DFT results

[r²SCAN] Au6Pd5 in No. 65: colour CIELAB (L*) = 80, colour CIELAB (a*) = 1, colour CIELAB (b*) = 5, colour CIELAB (C*) = 5
[r²SCAN] AlGa2Ni3 in No. 123: electrons per atom (filled shells, Ni 3d) = 8.9, band centre from the Fermi level (filled shells, Ni 3d) = -2.27 eV, electrons per atom (filled shells, Ga 4s) = 1.1, band centre from the Fermi level (filled shells, Ga 4s) = -7.90 eV, electrons per atom (filled shells, Ga 4p) = 2.4, band centre from the Fermi level (filled shells, Ga 4p) = -4.78 eV